DFT results

compound, space group, method, "κL (Slack, 300 K) [W/m-K]"
RaPo, #225, Slack's formula on r2SCAN's elastic constants, 4.3